First-principles data

[r2SCAN+rVV10] glassy In₀.₅₃Sn₀.₃₄Ga₀.₁₃O₁.₆₇ (remark: a learned potential made the glass): harmonic phonon specific heat at 500 K = 0.438 kJ/(kg K), harmonic phonon specific heat at 600 K = 0.451 kJ/(kg K)
[r2SCAN] barium niobium technetium oxide (Ba₄Nb₂TcO₁₂) (R3m): effective density of states in the valence band at 300 K = 5.5e+20 cm⁻³, splitting between the top valence band and the next same-spin band = 1.50 eV, depth of the opposite-spin valence-band top below the VBM = 1.57 eV
[HSEsol] cadmium silicide (Cd₂Si) (Fm3̄m): calculated energy gap = 0.0 eV
[r2SCAN] intermetallic Ta₅NbRh₂ (P4̄m2): 400–700 nm absorption cross section per volume of a sphere in water in the small-particle limit = 9.2 μm²/μm³, 700–1350 nm absorption cross section per volume of a sphere in water in the small-particle limit = 2.9 μm²/μm³
[r2SCAN] cubic perovskite CsYbF₃, (100)-oriented surface, terminated by half a layer of CsF over YbF₂: perpendicular relaxation of the outermost cesium atoms away from the slab's central plane = 0.11 Å, perpendicular relaxation of the outermost fluorine atoms away from the slab's central plane = -0.09 Å
[r2SCAN] YZnPO (R3̄m), (0001)-oriented surface: surface IP = 4.4 eV
[r2SCAN+U] silver magnesium nickel fluoride (Ag₂MgNiF₆) (Fm3̄m): number of electrons in occupied 4d states per Ag atom = 10, mean energy of the filled silver 4d states measured from the valence band edge = -0.50 eV, number of electrons in occupied 3d states per Ni atom = 8.1, mean energy of the filled nickel 3d states measured from the valence band edge = -1.66 eV, number of electrons in occupied 2p states per F atom = 5.8, mean energy of the filled fluorine 2p states measured from the valence band edge = -3.25 eV
[r2SCAN] Ca2TaN3 (Cmc21), at 300 K: intragranular κ_lat along the a axis (grain size 100 nm) = 6.1 W/(m·K), κL ∥ b (within one 100 nm grain) = 6.4 W/(m·K), lattice thermal conductivity along the c axis within a single 100 nm grain = 11 W/(m·K)
[r2SCAN] intermetallic AuAg₅Zn₆ (C2/m), (100)-oriented surface, slab thickness = 6.8 Å (remark: doubtful: the k-mesh, or the interpolation on it, may be too coarse): E_vac − EF = 4.6 eV
[r2SCAN] K2SrF6 (P-1): shortest F–F distance = 1.60 Å, shortest Sr–F bond length = 2.40 Å, shortest K–F bond length = 2.61 Å
[r2SCAN+rVV10] Ca2HgSb (Amm2): imaginary dielectric function ε2 (interband only) at 0.5 eV = 4.8, imaginary dielectric function ε2 (interband only) at 0.75 eV = 3.5, imaginary dielectric function ε2 (interband only) at 1 eV = 2.9, imaginary dielectric function ε2 (interband only) at 1.25 eV = 3.4, imaginary dielectric function ε2 (interband only) at 1.5 eV = 5.5, imaginary dielectric function ε2 (interband only) at 2 eV = 14
[r2SCAN] lanthanum zinc platinum oxide (La₂ZnPtO₆) (P2₁/c), temperature: 600 K: Λ_median of heat-carrying phonons = 14 nm, median group velocity of heat-carrying phonons = 2.5 km s⁻¹, median relaxation time τ of the heat carriers = 5.5 ps
[r2SCAN] Hf₄GeP (P4/mcc): 400–700 nm absorption cross section per volume of a sphere in water in the small-particle limit = 14 μm²/μm³, 700–1350 nm absorption cross section per volume of a sphere in water in the small-particle limit = 4.6 μm²/μm³
[r2SCAN with spin–orbit coupling] thallium tin oxide (Tl₂SnO₃) (Pnma): ni at 900 K = 1.9e+16 cm⁻³
[r2SCAN+rVV10] glassy B₀.₅₂Si₀.₄₈O₁.₇₄ (remark: a learned potential made the glass): harmonic phonon specific heat at 100 K = 0.298 kJ/(kg K), harmonic phonon specific heat at 150 K = 0.448 kJ/(kg K), harmonic phonon specific heat at 200 K = 0.580 kJ/(kg K), harmonic phonon specific heat at 250 K = 0.696 kJ/(kg K), harmonic phonon specific heat at 300 K = 0.796 kJ/(kg K), harmonic phonon specific heat at 400 K = 0.958 kJ/(kg K)
[r2SCAN with HSE06 band edges] wurtzite-stannite Cu₂CdGeS₄, chromium substituting for copper (CrCu), growth conditions most conducive to defect formation: defect formation energy at the valence band maximum (q = +2) = 1.26 eV, defect formation energy at the valence band maximum (q = +1) = 0.82 eV, defect formation energy at the valence band maximum (q = 0) = 1.74 eV
[r2SCAN] hafnium zirconium gold nitride (HfZr₂AuN) (P4/mmm): cell volume per atom = 17 A^3/atom
[r2SCAN] intermetallic Pt₅Cu₂Ga (Pbam): copper electric field gradient (Vzz) = 1.08 ×10²¹ V/m², EFG asymmetry parameter η at the Cu site = 0.59, absolute value of the nuclear quadrupole coupling constant of copper = 5.75 MHz, maximum copper nuclear quadrupole resonance (NQR) frequency = 3.04 MHz, gallium electric field gradient (Vzz) = 4.51 ×10²¹ V/m², EFG asymmetry parameter η at the Ga site = 0.75
[r2SCAN with HSE06 band edges] magnesium zinc oxide (MgZn₂O₃) (Imm2), fluorine substituting for oxygen (FO), 2b position, fractional coordinates 0, 0.5, 0.74, optimal growth conditions for forming the defect: defect formation energy at the valence band maximum (q = +1) = -1.90 eV, defect formation energy at the valence band maximum (q = 0) = 1.24 eV
[r2SCAN+rVV10] amorphous Bi50Pb36Zr14 oxide (remark: a learned potential made the glass; the cells have voids; this method failed its lab check; its conductivities tend to be low): thermal conductivity (Allen-Feldman, 100 K) = 0.222 W/(m·K), thermal conductivity (Allen-Feldman, 150 K) = 0.294 W/(m·K), thermal conductivity (Allen-Feldman, 200 K) = 0.346 W/(m·K), thermal conductivity (Allen-Feldman, 250 K) = 0.381 W/(m·K), thermal conductivity (Allen-Feldman, 400 K) = 0.433 W/(m·K), thermal conductivity (Allen-Feldman, 500 K) = 0.448 W/(m·K)
[v2-sregTM] niobium indium gallium carbide (Nb₄InGaC₂) (P6̄m2): calculated energy gap = 0.0 eV
[PBEsol] Ca2MgSi3 (R-3m): electronic DOS in a window of about ±0.2 eV centered on the Fermi energy = 0.325 states/eV per atom, G_VRH = 38.90 GPa, modulus of elasticity (Hill average) = 96.33 GPa, elastic stiffness c11 = 102.2 GPa, elastic stiffness c12 = 35.98 GPa, elastic stiffness c13 = 31.53 GPa
[HSE06 with spin–orbit coupling] MgZrO3 (R3c), holes: thermopower S with 1e+18 carriers/cm³ at 600 K = 895 μV/K, thermopower S with 1e+19 carriers/cm³ at 600 K = 696 μV/K, thermopower S with 1e+20 carriers/cm³ at 600 K = 498 μV/K, thermopower S with 1e+21 carriers/cm³ at 600 K = 299 μV/K
[r2SCAN] zirconium niobium silicide (Zr₂NbSi₂) (P4/mbm): ρλ along the worst axis = 22.2 ×10⁻¹⁶ Ω m²